Computed values

Q: What does HLE16 give for NaAgF2 (P63/mmc)?
A: The CBM effective mass is 0.82 m0.

Task: estimate the DFT (r2SCAN) result for LuCu2O4 (I41/a).
Answer: CBM effective mass 1.20 m0

Q: What does DFT (PBEsol) give for AlB2AsPSb (Cm) (remark: doubtful)?
A: The CBM effective mass is 0.38 m0.

Q: What does DFT (r2SCAN) give for NdOBr (P4/nmm)?
A: The CBM effective mass is 0.96 m0.

Q: What does rev-vdW-DF2 give for InGa2Se3 (C2/m)?
A: The CBM effective mass is 0.18 m0.

Task: estimate the r2SCAN+rVV10 result for Rb2CuGeCl5 (Cmc21).
Answer: CBM effective mass 0.87 m0

Q: What does r2SCAN+rVV10 give for Cs3KNa2As2 (P3m1)?
A: The CBM effective mass is 0.19 m0.

Task: estimate the r2SCAN+rVV10 result for CsSrIrCl6 (P312).
Answer: CBM effective mass 5.90 m0

Task: estimate the DFT (r2SCAN) result for K3AcNb2O8 (P-3m1).
Answer: CBM effective mass 0.58 m0

Q: What does r2SCAN+D4 give for MgZn3Se4 (P-43m)?
A: The CBM effective mass is 0.15 m0.

Task: estimate the r2SCAN+U result for Fe13Ti7O30 (P1).
Answer: CBM effective mass 8.90 m0

Q: What does r2SCAN+rVV10 give for CrTeCl (P3m1)?
A: The CBM effective mass is 2.20 m0.

Q: What does r2SCAN+U+rVV10 give for Cs2RbMn2Cl7 (I4/mmm)?
A: The CBM effective mass is 1.90 m0.

Q: What does r2SCAN+U give for NiTi2O2(PO4)2 (P21/c)?
A: The CBM effective mass is 18.00 m0.

Task: estimate the r2SCAN+rVV10 result for C9H8MnO8 (P-1).
Answer: CBM effective mass 18.00 m0

Q: What does TASK give for Cd4ZnS3Te2 (R3m)?
A: The CBM effective mass is 0.18 m0.

Q: What does WC give for CsNa2CuO2 (I4/mmm)?
A: The CBM effective mass is 0.52 m0.

Q: What does r2SCAN+U give for LiCoP2O7 (P21)?
A: The CBM effective mass is 6.60 m0.

Task: estimate the DFT (r2SCAN) result for NaLi3BaB6O12 (R-3).
Answer: CBM effective mass 0.66 m0

Task: estimate the r2SCAN+U result for BaSr7MnTi7O24 (R3m).
Answer: CBM effective mass 1.70 m0

Q: What does DFT (r2SCAN) give for Sn2Ge2RuP4 (P1)?
A: The CBM effective mass is 0.21 m0.

Q: What does DFT (r2SCAN) give for SrCdPF (P4/nmm)?
A: The CBM effective mass is 0.29 m0.

Task: estimate the r2SCAN+rVV10 result for C8H8S4 (P21/c).
Answer: CBM effective mass 2.90 m0

Q: What does r2SCAN+U give for TlCoGaO4 (Imma)?
A: The CBM effective mass is 0.21 m0.